Simulation summary

* monoclinic SbN2SeS (C2/m, no. 12): HSE06+D3(BJ) cell volume V (20 atoms) 467.5 Å³
* WMoSeTe3 (P3m1): rev-vdW-DF2 cell volume V 144.6 Å³, number of formula units Z 1
* tetragonal ordered PbHf0.5Ti0.5O3 (I4mm, no. 107): MACE-MPA-0 (machine-learned potential) cell volume V (20 atoms) 275.0 Å³
* trigonal Co2AlPb2 (P-3m1, no. 164): MACE-MPA-0 (machine-learned potential) cell volume V 104.0 Å³, number of atoms in the cell 5, volume per atom 20.81 Å³
* monoclinic TiNbNiAl5 (P2, no. 3): r2SCAN cell volume V 120.5 Å³, number of atoms in the cell 8, volume per atom 15.07 Å³
* ZrPSe (Immm): HISS cell volume V (Z = 4) 228.6 Å³
* tetragonal Ag6HgGa (P4/mmm, no. 123): HSE06 cell volume V 143.7 Å³, number of formula units Z 1, volume per atom 17.96 Å³
* trigonal Hf2VN3 (P-3m1, no. 164): PBEsol (remark: doubtful) cell volume V (Z = 1) 62.77 Å³, volume per atom 10.46 Å³
* tetragonal MgHfCu4Zn2 (P4/mmm, no. 123): r2SCAN+SOC cell volume V 112.4 Å³, number of formula units Z 1
* tetragonal Li3In (I4/mmm, no. 139): r2SCAN (remark: doubtful) cell volume V (Z = 2) 146.5 Å³
* C5H12Cl2N2Pd (P212121): rVV10 (remark: doubtful: the cell isn't fully relaxed) cell volume V (88 atoms) 860.7 Å³
* Ti2CoIr2CuGa2 (P-4m2): HSE06 cell volume V (Z = 1) 110.7 Å³